First-principles data

With r2SCAN+U, we obtain for triclinic ZnCrP2O7 (P-1, triclinic) a mh* at 5° from [01−1] of 18 m_e and an effective hole mass along a direction 11° from the a axis of 38 m_e. Calculations on a phosphorus-on-zinc substitution in monoclinic ZnN6 (C2, monoclinic) (12.5% P doping) with PBEsol+D3(BJ) (remark: doubtful) yield a theoretical largest spacing between adjacent energy levels near the Fermi level of 1.151 eV. With r2SCAN+U, we obtain for monoclinic strontium nickel molybdate (P21/c, monoclinic) a main component Vzz of the EFG tensor at Sr of -2.63 ×10²¹ V/m², a quadrupole asymmetry parameter for strontium of 0.31, a Sr quadrupolar coupling constant CQ (absolute value) of 19.4 MHz, a highest Sr NQR frequency of 3.21 MHz, a main component Vzz of the EFG tensor at Ni of -0.114 ×10²¹ V/m² and a quadrupole asymmetry parameter for nickel of 0.47. With r2SCAN+rVV10, we obtain for Ba2Pd3AuBi4 (P-4m2) a mean atomic volume of 26.6 Å³ per atom. With HSE06 + spin-orbit coupling, we obtain for free carriers (electrons) in rhombohedral CaBi2Se4 (R-3m, rhombohedral) a thermopower S with 1e+18 carriers/cm³ at room temperature of -299 μV/K, a thermopower S with 1e+19 carriers/cm³ at room temperature of -129 μV/K and a thermopower S with 1e+20 carriers/cm³ at room temperature of -39 μV/K. With r2SCAN, we obtain for orthorhombic LiBaBiS3 (Pnma, orthorhombic) a me* of 0.37 m_e. With r2SCAN, we obtain for tetragonal La2Cu2O2SeS (P4mm, tetragonal) a me* in the ab plane of 0.45 m_e and a me*[001] of 4.1 m_e. Calculations on hexagonal YNi2Zn (P63/mmc, hexagonal) with r2SCAN yield an Y 4d PDOS at EF (states/eV/Y atom) of 0.67, a Ni 3d PDOS at EF (states/eV/Ni atom) of 0.41 and a Zn 3d PDOS at EF (states/eV/Zn atom) of 0.018. Calculations on KLiPbO3 (P21/m) with r2SCAN yield a me* along b of 0.42 m_e, an electron effective mass at 9° from [101] of 0.43 m_e and an electron effective mass at 9° from [10−1] of 0.69 m_e. Calculations on monoclinic ordered Cs0.5Rb0.5LiMgO2 (Cm, monoclinic) with AM05 (remark: doubtful: it includes the strain energy of another functional's geometry) yield a ΔH_mix relative to CsLiMgO2 (C2/m) and RbLiMgO2 (C2/m) of 3.286 meV/atom. Calculations on tetragonal SrZn2WN4 (I-42m, tetragonal) with r2SCAN yield an elastic shear modulus of 48.2 GPa, a modulus of elasticity of 127 GPa, a Poisson's ratio of 0.32, a density of 7.02 g/cm^3, a bulk modulus −V(∂P/∂V) of 104 GPa and an elastic anisotropy index Aᵁ of 1.4. Calculations on the (011) surface of triclinic ScPSe2S2 (P-1, triclinic) (terminated by Se over S, P and Sc) with r2SCAN+rVV10 yield an azimuthally averaged tensile surface stress of 0.4 N/m. Calculations on tetragonal LaRhPdSbAs (P4/nmm, tetragonal) with PET-OMat-S (machine-learned potential) yield a mean atomic volume of 21.0 Å³ per atom. Calculations on tetragonal Rb2AmP4O12 (I-4, tetragonal) with r2SCAN yield a me* in the ab plane of 0.49 m_e and a me*[001] of 0.53 m_e. With r2SCAN + spin-orbit coupling, we obtain for monoclinic Mn2PdAu2 (C2/m, monoclinic) a m_orb(Pd) for M ∥ b of 0.003 Bohr magnetons and a m_orb(Au) for M ∥ b of 0.011 Bohr magnetons. With r2SCAN+rVV10, we obtain for a-Y0.79Al0.21O1.348N0.101 (remark: a learned potential made the glass) a high-frequency relative permittivity (ε∞) of 3.91 and a static dielectric constant of 17.7. Calculations on cubic Fr2DyAgF6 (Fm-3m, cubic) with r2SCAN yield an energy separation between the two highest valence bands of 0.00 eV. Calculations on tetragonal Ba2SrNSb (P4/mmm, tetragonal) (lattice parameters set to Ba2SrNBi values) with LDA (remark: without LO-TO splitting) yield an ω_max(Γ) of 152 1/cm. Calculations on a neutral N vacancy (next to 1 B) in Al3BN2P2 (P3m1) (32-atom cell, from the pure elements) with PBEsol yield a defect formation energy of 4.39 eV. Calculations on the (111) surface of cubic ScAg2In (Fm-3m, cubic) (terminated by Sc over Ag) with r2SCAN yield an electron work function of 3.04 eV. Calculations on NiCu7 (Fm-3m) with r2SCAN with the coupling to phonons yield a Sommerfeld coefficient γ (r2SCAN, SOC-corrected where applicable) of 6.08 mJ/(mol K²). Calculations on orthorhombic Ba3Ga2Al2 (Immm, orthorhombic) with r2SCAN yield a bulk modulus −V(∂P/∂V) of 27.0 GPa. Calculations on tetragonal ScZr2InN (P4/mmm, tetragonal) with r2SCAN yield a Sc 3d PDOS at EF (states/eV/Sc atom) of 0.64, a Zr 4d PDOS at EF (states/eV/Zr atom) of 1.00, an In 5s PDOS at EF (states/eV/In atom) of 0.003, an In 5p PDOS at EF (states/eV/In atom) of 0.061 and a N 2p PDOS at EF (states/eV/N atom) of 0.068. With rev-vdW-DF2, we obtain for zircon-type ytterbium orthovanadate an enthalpy of formation of -2.88 eV atom⁻¹. Calculations on Ag2HgGeSeTe3 (Aem2) (Cm order with 42% unlike pairs) with r2SCAN yield a mean atomic volume of 30.8 Å³ per atom. With HSE06, we obtain for the (110) surface of tetragonal Ta8Au (I4/mmm, tetragonal) (20.4 Å slab) (remark: doubtful: it includes the strain energy of another functional's geometry) a γ_surf of 3.12 J/m2. Calculations on monoclinic potassium yttrium polyphosphate (P21, monoclinic) with r2SCAN yield a stiffness matrix element C11 of 108 GPa, a stiffness matrix element C12 of 20.7 GPa, a stiffness matrix element C13 of 37.9 GPa, a stiffness matrix element C22 of 99.8 GPa, a stiffness matrix element C23 of 35.5 GPa and a stiffness matrix element C33 of 117 GPa. Calculations on antiperovskite Mn4N (Pm-3m) (at 12 GPa) with HSE06 yield a lowest zone-center optical phonon frequency (negative if imaginary) of 214.4 1/cm. With r2SCAN, we obtain for monoclinic Na2Sb2(C2O4)F6 (C2/c, monoclinic) a stiffness matrix element C44 of 11.9 GPa, a stiffness matrix element C55 of 16.2 GPa, a stiffness matrix element C66 of 22.6 GPa, a stiffness matrix element C15 of -14.9 GPa, a stiffness matrix element C25 of -10.9 GPa and a stiffness matrix element C35 of 1.5 GPa. Calculations on orthorhombic NaCuZr2Se5 (Cmcm, orthorhombic) with r2SCAN yield an electronic band gap at the r2SCAN level without SOC of 0.66 eV. With r2SCAN, we obtain for monoclinic praseodymium phosphate a vibrational Helmholtz energy A_vib at 50 K of 87 meV/atom, a vibrational Helmholtz energy A_vib at 100 K of 85 meV/atom, a vibrational Helmholtz energy A_vib at 200 K of 77 meV/atom, a vibrational Helmholtz energy A_vib at 298 K of 62 meV/atom, a vibrational Helmholtz energy A_vib at 600 K of -16 meV/atom and a vibrational Helmholtz energy A_vib at 1000 K of -171 meV/atom. With r2SCAN+rVV10, we obtain for C7H8Cl3N4ORe (P-1) a main component Vzz of the EFG tensor at Re of 35.2 ×10²¹ V/m², a quadrupole asymmetry parameter for rhenium of 0.08, a Re quadrupolar coupling constant CQ (absolute value) of 1653 MHz, a highest Re NQR frequency of 495 MHz, a main component Vzz of the EFG tensor at O of -6.75 ×10²¹ V/m² and a quadrupole asymmetry parameter for oxygen of 0.06.